DFT results

Ca₃AlN₃ in P2₁/c, no. 14 / Boltzmann equation in r2SCAN / share of the lattice thermal conductivity that is tunnelling between modes at 300 K by the Boltzmann equation in r2SCAN 21.11 % / ratio of the best direction's lattice thermal conductivity to the worst's at 300 K by the Boltzmann equation in r2SCAN 1.09 / lattice thermal conductivity in its worst direction at 300 K by the Boltzmann equation in r2SCAN 3.23 W/(m K) / mean width of the phonons, as a share of their frequency, at 300 K by the Boltzmann equation in r2SCAN 2.50 % / mean lattice thermal conductivity in r2SCAN at 300 K 3.32 W/(m K)
ordered Cd₀.₅Hg₀.₅Se in P-4m2, no. 115, 1/1 superlattice / r2SCAN / volume 29.3 Å³/atom
La₂PdSn₄ in Amm2, no. 38 / r2SCAN / states at the Fermi level per eV per atom of its element (La 5d) 0.50 / states at the Fermi level per eV per atom of its element (La 4f) 0.082 / states at the Fermi level per eV per atom of its element (Pd 4d) 0.19 / states at the Fermi level per eV per atom of its element (Sn 5s) 0.033 / states at the Fermi level per eV per atom of its element (Sn 5p) 0.29
HfZrPt in Pnma, no. 62 / r2SCAN (remark: metallic, and in good metals electrons carry most of the heat) / bulk over shear modulus 3.33 / longitudinal sound speed 3.99 km/s / transverse sound speed 1.85 km/s / mean sound speed 2.08 km/s / Debye temperature 226 K / minimum lattice thermal conductivity 0.57 W/(m K)
MgNiSiO₄ in Pnma, no. 62, evaluated at temperature T = 600 K / r2SCAN+U / median speed (heat carriers along the worst direction) 3.1 km/s / median lifetime (heat carriers along the worst direction) 5.8 ps
Cu₃(PO₄)F₃ in R3, no. 146 / r2SCAN+U / Neel temperature 49 K / mean field temperature 72 K / Curie Weiss temperature -45 K / magnon bandwidth 41 meV / fastest magnon speed 12 km/s
zinc orthovanadate in Cmce, no. 64 / r2SCAN+rVV10 / volume 10.9 Å³/atom
La₂YNi in Cmcm, no. 63 / r2SCAN / plasma frequency 2.57 eV / rms Fermi velocity 2.89 ×10⁵ m/s / resistivity times mean free path 22.8 ×10⁻¹⁶ Ω m² / lowest plasma frequency 1.71 eV / highest plasma frequency 3.08 eV / resistivity times mean free path along best axis 16.1 ×10⁻¹⁶ Ω m²
HfTa₃C₄ in Pm-3m, no. 221 / r2SCAN / volume 11.4 Å³/atom
LaMn₂AmO₆ in Pmc2₁, no. 26 / HSE06 / sizes of the largest moments within atomic spheres (Am) 5.43 μB / sizes of the largest moments within atomic spheres (Mn) 3.33 μB
tungsten aluminum boride in Cmcm, no. 63 / r2SCAN / plasma energy 3.5 eV / root mean square Fermi speed 0.54 ×10⁶ m/s / states of both spins at Fermi level 0.18 per eV per atom / electron phonon coupling lambda 0.25 / transport electron phonon coupling 0.25 / phonon energy below which half of the transport coupling lies 20 meV
Hg₂Ge₂AsP₃ in C2, no. 5, hole carriers / HSE06 + spin-orbit coupling / highest power factor over relaxation time (300 K) 7.4 ×10¹⁰ W/(m K² s) / highest power factor over relaxation time (600 K) 27 ×10¹⁰ W/(m K² s) / highest power factor over relaxation time (900 K) 52 ×10¹⁰ W/(m K² s)
WSeCl₄ in P-1, no. 2, using the WSCl₄ cell parameters / DD-r2SCANH / calculated band gap 2.97 eV
Zr2Sn3S4Se6 in P3m1 / PET-OMat-S+D3(BJ) (machine-learned potential) / lowest optical phonon at the zone centre (negative if imaginary) 14.04 cm⁻¹
Sr₂Cu₂Al in C2/c, no. 15 / r2SCAN / permittivity at 633 nm (ε1) -8.9 / permittivity at 633 nm (ε2) 14
AuInBi in P6₃mc, no. 186 / r2SCAN / energy of formation -0.07 eV/atom